DFT results

* C35H38O5 in #1: r2SCAN+rVV10 conventional cell volume (Z = 1) 658.3 Å³
* CsCl-type CsAu in Pm-3m: LDA conventional cell volume (Z = 1) 64.08 Å³, volume per atom 32.04 Å³
* Zn3MnS4 in #26: r2SCAN conventional cell volume (16 atoms) 320.6 Å³, volume per atom 20.04 Å³
* MgHg3Se3Te in #38: PBEsol conventional cell volume 475.6 Å³, number of atoms in the cell 16